DFT results

SnAsSe4 (C2/m) by r²SCAN+rVV10 => reflectivity (450 nm) 38 %, reflectivity (550 nm) 34 %, reflectivity (633 nm) 30 %, reflectivity (650 nm) 30 %
BaBi4O6Cl2 (I4/mmm) by r²SCAN+rVV10 => minimum Bi–O interatomic distance 2.18 angstrom, minimum Ba–O interatomic distance 2.70 angstrom, minimum Bi–Cl interatomic distance 3.10 angstrom
CoRh6Ga5 (Immm) by r²SCAN+SOC => orbital moment per Co atom (M ∥ c) 0.105 μ_B, orbital moment μL of Co for b-axis magnetisation 0.099 μ_B
IrBaO2 (Cmcm, #63) by r²SCAN => avg. Bader vol. (Ba) 24.1 Å^3, avg. Bader vol. (Ir) 19.2 Å^3, avg. Bader vol. (O) 12.9 Å^3
zinc oxide, vacancy-assisted diffusion of substitutional Cd on Zn sites, doubly negative by r²SCAN (remark: this method missed its lab check) => migration barrier in all three dimensions 1.06 eV
AuNiNbTi (P4mm, #99) by r²SCAN => main component Vzz of the EFG tensor at Ti 1.35 ×10²¹ V/m², EFG asymmetry parameter η at the Ti site 0.00, abs(CQ) for Ti 8.06 MHz, frequency of the uppermost Ti NQR line 1.73 MHz, main component Vzz of the EFG tensor at Nb 5.80 ×10²¹ V/m², EFG asymmetry parameter η at the Nb site 0.00
TaPtCuO6 (P42nm, #102) by r²SCAN => SOC-corrected cohesive energy 5.28 eV atom⁻¹
cesium manganese iodide (P63/mmc, #194) by r²SCAN+U+rVV10 => energy above the hull (EAH) 0.0 meV/atom, crystallographic density Dx 4.76 g/cm3, energy of formation including the spin-orbit interaction -1.242 eV atom⁻¹